Q: What does PET-OMat-S (machine-learned potential) give for rock salt LuTe in #225?
A: The unit-cell volume (Z = 4) is 220.7 Å³ and the volume per atom is 27.59 Å³.

Task: estimate the r2SCAN+D3(BJ) result for Ca2GaAl in #160.
Answer: volume of the conventional unit cell (hexagonal axes) 358.3 Å³ and number of formula units Z 3

Q: What does GGA-PBEsol give for In6NP5 in #156?
A: The volume of the conventional unit cell (Z = 1) is 284.0 Å³.

Task: estimate the r²SCAN result for ordered Sr0.25Ca0.75Pb3 in #229.
Answer: unit cell volume 968.6 Å³ and number of atoms in the cell 32